Within r²SCAN, ordered LaGe0.5Si1.5 (Pmm2, orthorhombic) is found to have a plasma frequency of 5.17 eV, a root-mean-square Fermi velocity of 6.22 ×10⁵ m/s, a ρ0 × λ of 12.3 ×10⁻¹⁶ Ω m², a minimum plasma frequency of 3.73 eV, a largest intraband plasma frequency of 6.13 eV and a ρλ along the most favorable axis of 9.20 ×10⁻¹⁶ Ω m².
HfZrN (Pmn21, orthorhombic) was studied in r²SCAN, where its modulus of elasticity in shear equals 104 GPa and its Young's modulus E equals 265 GPa.
Ti5Co2 (C2/c, monoclinic) (uniaxial strain ∥ [010]: +2%, transverse dimensions constant) was studied in HSE12s, where its calculated VBM–CBM gap equals 0.00 eV.
Within r²SCAN, tin(IV) selenite (Sn(SeO3)2) (Pa-3, cubic) is found to have a vib. free energy (50 K) of 70 meV/atom, a vib. free energy (100 K) of 67 meV/atom, a vib. free energy (200 K) of 56 meV/atom, a vib. free energy (298 K) of 37 meV/atom, a vib. free energy (600 K) of -56 meV/atom and a vib. free energy (1000 K) of -233 meV/atom.
O on C's site next to interstitial F in 4H-SiC (P63mc) was studied in r²SCAN, where its (+/0) level relative to the valence band maximum equals 2.39 eV.
Within r²SCAN, SrMg9Pt2 (I41/amd, tetragonal) is found to have an imaginary part of the interband dielectric function at 3 eV of 6.7 and an imaginary part of the interband dielectric function at 5 eV of 2.8.
C4H11NO3S (P21/c, monoclinic) was studied in r²SCAN+rVV10, where its hull distance equals 95 meV/atom, its cohesive energy equals 4.15 eV per atom and its crystallographic density Dx equals 1.54 g/cm3.
Fr2NaAmCl6 (Fm-3m, cubic) was studied in r²SCAN+rVV10, where its electron DOS effective mass equals 3.8 m0, its effective DOS Nc (T = 300 K) equals 1.8e+20 per cm³, its ΔE to next CB (same spin) equals 3.54 eV, its energy offset to the CBM of the other spin channel equals 2.57 eV, its effective mass (holes) equals 13 m0 and its hole density-of-states effective mass equals 12 m0.
The (11-20) surface of LaPtSbO6 (P312) (10.5 Å film) was studied in GGA-PBEsol, where its CBM depth below vacuum equals 5.25 eV.
Within r²SCAN+U, Ac2NiO4 (I4/mmm, tetragonal) is found to have a bulk modulus B0 of 150 GPa.
anti-Ruddlesden-Popper Sr4Sb2O was studied in r²SCAN+rVV10, where its m* of holes parallel to the (001) plane equals 0.37 m0 and its effective mass of holes in the c direction equals 1.6 m0.
Within r²SCAN+rVV10, thallium(I) selenide (Tl2Se) (P63/mmc, hexagonal) is found to have a modulus of elasticity in shear of 9 GPa and a Young's modulus E of 24 GPa.
NbRuNiAl (F-43m, cubic) was studied in r²SCAN, where its lowest q = 0 optical phonon frequency ν_opt (minus sign if imaginary) equals 138.2 cm^-1.
Within r²SCAN, SiBPOx glass (Si:B:P = 57:25:18) (remark: a learned potential made the glass) is found to have an ε(0) of 3.912.
SrAgSb2 (Pnma, orthorhombic) was studied in r²SCAN+rVV10, where its worst-axis ρ0λ equals 41.2 ×10⁻¹⁶ Ω m².
Within GGA-PBEsol, Sr2AgO2Br (R-3m) is found to have a lowest q = 0 optical phonon frequency ν_opt (minus sign if imaginary) of 53.43 cm^-1, a lattice thermal conductivity (κxx + κyy + κzz)/3 at 300 K of 3.838 W/(m K), a phonon thermal conductivity perpendicular to the c-axis at 300 K of 4.009 W/(m K), a lattice thermal conductivity in the c direction at 300 K of 3.494 W/(m K) and a mean κ_lat of the monoisotopic crystal at T = 300 K of 3.870 W/(m K).
AlSiSe (R-3m, rhombohedral) was studied in RPA@r²SCAN (remark: doubtful: it includes the strain energy of another functional's geometry), where its E_f equals -0.65 eV per atom.
Within r²SCAN, AuGeP (R3m, rhombohedral) is found to have an Eg (r2SCAN, no SOC) of 0.97 eV.
Within r²SCAN, titanium dioxide (TiO2) (Pnma, orthorhombic) is found to have a modulus of elasticity in shear of 23.0 GPa, a Young's modulus E of 52.1 GPa, a Poisson ratio of 0.13, a crystallographic density Dx of 2.70 g/cm3, a B of 11.9 GPa and a universal anisotropy index A^U of 7.5. In experiments on TiO2 (phase not stated), the shear modulus is 112 GPa. In experiments on TiO2 (rutile, P42/mnm), the Poisson's ratio is 0.27 (ceramic, fully dense), the density is 4.26 g/cm³ (specific gravity) and the bulk modulus is 209 GPa (ultrasonic). In experiments on TiO2 (tetragonal), the Young's modulus is 287 GPa (293 K, polycrystal average from single-crystal data).
CaSc2Pt3 (P4/mmm, tetragonal) was studied in r²SCAN, where its shortest Sc–Pt bond length equals 2.76 Å and its shortest Ca–Pt bond length equals 3.11 Å.
MgZn2N2 (P-3m1, trigonal) was studied in r²SCAN, where its high-frequency dielectric constant ε∞ equals 7.22, its vibrational part of the static dielectric constant equals 24.3, its refr. index equals 2.69, its optical anisotropy Δn equals 0.109, its sub-gap reflectivity R equals 0.209 and its electronic contribution to the polarizability equals 8.75 Å³ per formula unit.
Within r²SCAN, MnRh4AuGa2 (P4/mmm, tetragonal) is found to have an absorption cross section per unit volume of a small sphere in water from 400 to 700 nm of 14 μm²/μm³ and an absorption cross section per unit volume of a small sphere in water from 700 to 1350 nm of 5.3 μm²/μm³.
Ca2ZrS4 (Pbam) was studied in r²SCAN, where its V/N equals 22.9 Å3/atom.
YNi6Ga4 (P-6m2, hexagonal) was studied in r²SCAN, where its width of the photon-energy range with hyperbolic dispersion equals 0.00 eV and its average interband ε₂ between 800 and 2500 nm equals 41.